Simulation summary

Q: What does a hydrogen-like model (on r²SCAN's band mass) give for a H interstitial defect (H_i) in CaCd3S4 (space group Pm-3m) (remark: a hydrogen-like estimate)?
A: The donor CTL below the CB minimum is 0.00 eV and the depth of the deepest CTL from the closest band edge is 0.00 eV.

Q: What does r²SCAN, against HSE06's band edges give for a Pd interstitial defect (Pd_i) in 2H-CSi?
A: The donor CTL below the CB minimum is 1.98 eV and the defect acceptor level above the valence band edge is 2.90 eV.

Task: estimate the r²SCAN, against HSE06's band edges result for Ca on Bi's site in tetragonal scheelite BiVO4 (space group I41/a).
Answer: donor CTL below the CB minimum 3.02 eV, defect acceptor level above the valence band edge 0.27 eV and depth of the deepest CTL from the closest band edge 0.27 eV

Task: estimate the r²SCAN, against HSE06's band edges result for an Ag interstitial defect (Ag_i) in BaO4Sn3 (space group P-62c).
Answer: donor CTL below the CB minimum 0.79 eV, defect acceptor level above the valence band edge 2.10 eV and depth of the deepest CTL from the closest band edge 0.79 eV

Task: estimate the r²SCAN, against HSE06's band edges result for a H interstitial defect (H_i) in half-Heusler GePtTi (space group F-43m).
Answer: donor CTL below the CB minimum 0.65 eV, defect acceptor level above the valence band edge 0.97 eV and depth of the deepest CTL from the closest band edge 0.65 eV

Q: What does r²SCAN, against HSE06's band edges give for a Na interstitial defect (Na_i) in Al2O7Si2 (space group C2/c)?
A: The donor CTL below the CB minimum is 0.86 eV and the depth of the deepest CTL from the closest band edge is 0.86 eV.

Task: estimate the r²SCAN, against HSE06's band edges result for interstitial P in ZrSi2O6 (space group C2/c).
Answer: donor CTL below the CB minimum 3.18 eV, defect acceptor level above the valence band edge 4.43 eV and depth of the deepest CTL from the closest band edge 3.31 eV

Q: What does r²SCAN, against HSE06's band edges give for interstitial O in Y3ScO6 (space group R-3)?
A: The donor CTL below the CB minimum is 5.32 eV and the defect acceptor level above the valence band edge is 2.43 eV.

Task: estimate the r²SCAN, against HSE06's band edges result for a vanadium-for-Mo substitution in MoO12Y6 (space group R-3).
Answer: donor CTL below the CB minimum 2.44 eV, defect acceptor level above the valence band edge 1.20 eV and depth of the deepest CTL from the closest band edge 1.20 eV

Task: estimate the a hydrogen-like model (on r²SCAN's band mass) result for interstitial P in YSc2N3 (space group P-3m1) (remark: a hydrogen-like estimate).
Answer: donor CTL below the CB minimum 0.00 eV and depth of the deepest CTL from the closest band edge 0.03 eV

Task: estimate the a hydrogen-like model (on r²SCAN's band mass) result for a Na interstitial defect (Na_i) in GaNO2Zn2 (space group Cmc21) (remark: a hydrogen-like estimate).
Answer: donor CTL below the CB minimum 0.03 eV and depth of the deepest CTL from the closest band edge 0.03 eV

Task: estimate the r²SCAN, against HSE06's band edges result for a Pd interstitial defect (Pd_i) in PbS2 (space group I4/mcm).
Answer: donor CTL below the CB minimum 0.44 eV and depth of the deepest CTL from the closest band edge 0.09 eV

Q: What does a hydrogen-like model (on r²SCAN's band mass) give for a H interstitial defect (H_i) in Th3P4-type N4Zr3 (remark: a hydrogen-like estimate)?
A: The donor CTL below the CB minimum is 0.00 eV and the depth of the deepest CTL from the closest band edge is 0.00 eV.

Task: estimate the r²SCAN, against HSE06's band edges result for interstitial H in CaSnTe2 (space group P-3m1).
Answer: donor CTL below the CB minimum 1.06 eV, defect acceptor level above the valence band edge 0.39 eV, depth of the deepest CTL from the closest band edge 0.39 eV and E_f(H_i⁺, EF = E_VBM) 1.57 eV

Task: estimate the r²SCAN, against HSE06's band edges result for a Sb-for-Cd substitution (SbCd) in BeCd3S4 (space group I-42m).
Answer: donor CTL below the CB minimum 0.86 eV, defect acceptor level above the valence band edge 2.54 eV and depth of the deepest CTL from the closest band edge 0.86 eV